Calculated properties

Au2Ca5Cu (Pbam, #55) by r²SCAN -> volume-normalised absorption cross-section of a small spherical particle in water over 400–700 nm 57 μm²/μm³, volume-normalised absorption cross-section of a small spherical particle in water over 700–1350 nm 5.1 μm²/μm³
ordered Sr1.5Ca1.5Pd2 (Amm2, #38) by r²SCAN -> volume-normalised absorption cross-section of a small spherical particle in water over 400–700 nm 31 μm²/μm³, volume-normalised absorption cross-section of a small spherical particle in water over 700–1350 nm 5.9 μm²/μm³
Au3Sb2Sn2 (C2/m, #12) by r²SCAN+rVV10 -> volume-normalised absorption cross-section of a small spherical particle in water over 400–700 nm 11 μm²/μm³, volume-normalised absorption cross-section of a small spherical particle in water over 700–1350 nm 3.3 μm²/μm³
MoPt5Zn4 (P4/mmm, #123) by r²SCAN -> volume-normalised absorption cross-section of a small spherical particle in water over 400–700 nm 17 μm²/μm³, volume-normalised absorption cross-section of a small spherical particle in water over 700–1350 nm 4.0 μm²/μm³